Simulation summary

When MgGa2Se4 in R-3m is calculated with r²SCAN+rVV10, the heat capacity C$_v$ at 50 K is 54.6 J/(mol K), the heat capacity C$_v$ at 100 K is 109.9 J/(mol K), the heat capacity C$_v$ at 200 K is 151.9 J/(mol K), the heat capacity C$_v$ at 298 K is 163.8 J/(mol K), the heat capacity C$_v$ at 600 K is 171.5 J/(mol K) and the heat capacity C$_v$ at 1000 K is 173.6 J/(mol K).
When lead bromide iodide (PbIBr) in Pnma is calculated with r²SCAN+rVV10, the S$_{vib}$(50 K) is 41.1 J/(mol K), the S$_{vib}$(100 K) is 83.1 J/(mol K), the S$_{vib}$(200 K) is 132.0 J/(mol K), the S$_{vib}$(298 K) is 161.1 J/(mol K), the S$_{vib}$(600 K) is 213.3 J/(mol K) and the S$_{vib}$(1000 K) is 251.4 J/(mol K).
We ran DFT-r2SCAN on AlGa$_2$La$_2$ in C2/m and found that its energy above hull (E$_{hull}$) is 27 meV atom⁻¹, its atomization energy per atom is 4.09 eV per atom, its DOS at the Fermi level is 0.46 per eV per atom, its γ$_{band}$ is 5.50 mJ/(mol K²) and its crystallographic density D$_x$ is 5.85 g/cm^3.
We ran DFT-r2SCAN on PdSn$_4$ with Bi substituted for 3 of the 16 Sn atoms and found that its volumetric change from elements to compound is -5.66 %, its heat of formation is -0.211 eV/atom and its energy above competing phases is 0.040 eV/atom.
When AlSiCN in P3m1 is calculated with DFT-r2SCAN, the entropy at 298.15 K is 36.440 J/(mol K).
We ran PET-OMAD-S (machine-learned potential) on antifluorite Mg2Sn in Fm-3m and found that its average linear CTE at 300 K is 17.09 ppm/K, its mode-averaged Grüneisen parameter at T = 300 K is 1.417, its heat capacity at 300 K under constant pressure is 72.54 J/(mol K) and its entropy at 298.15 K is 108.15 J/(mol K). As measured, it has a linear thermal expansion coefficient of 16 10⁻⁶/K (300 K), a Grüneisen parameter of 1.27 (high-temperature value, thermal expansion), a heat capacity of 72.5 J/(mol K) (300 K) and a standard entropy of 24.25 cal/(mol K) (298 K).
When Tb3Sb2Te in C2/c is calculated with r²SCAN+rVV10, harmonic, the maximum phonon frequency (r2SCAN) is 159 cm^-1, the S$_{vib}$(298 K, r2SCAN) is 258.6 J/(mol K), the frequency of the leading phonon instability in r²SCAN (negative, 0 if no mode is unstable) is 0 cm^-1, the r2SCAN rms vibrational amplitude of Te per Cartesian direction at 0 K is 0.0365 angstrom, the average vibrational frequency of Te (r2SCAN) is 114 cm^-1 and the average force constant of the Te atoms from the r2SCAN meta-GGA is 105 N/m.
When GaAlAsBi in P3m1 is calculated with DFT-r2SCAN, the entropy at 298.15 K is 142.56 J/(mol K).
When AlNb$_3$B$_8$ in P6/mmm is calculated with r²SCAN, quasi-harmonic to first order, at constant pressure, with the electrons' part, if any, the r2SCAN-calculated heat capacity Cp at 300 K is 197 J/(mol K).
We ran DFT-r2SCAN on Zn$_3$Ba in P6$_3$/mmc and found that its energy above hull (E$_{hull}$) is 59 meV atom⁻¹, its atomization energy per atom is 1.80 eV per atom, its DOS at the Fermi level is 0.46 per eV per atom, its γ$_{band}$ is 4.36 mJ/(mol K²) and its crystallographic density D$_x$ is 5.39 g/cm^3.
When Ga$_3$CdSr in I$\bar{4}$m2 is calculated with DFT-r2SCAN, the energy above hull (E$_{hull}$) is 13 meV atom⁻¹, the atomization energy per atom is 2.71 eV per atom, the DOS at the Fermi level is 0.23 per eV per atom, the γ$_{band}$ is 2.70 mJ/(mol K²) and the crystallographic density D$_x$ is 6.15 g/cm^3.
We ran a learned potential, quasi-harmonic to first order, at constant pressure, without any electrons' part, on a structure that the potential relaxed and DFT didn't on TaTiMg$_2$O$_6$ in P1 and found that its C$_p$ at 300 K (MLIP) is 186 J/(mol K).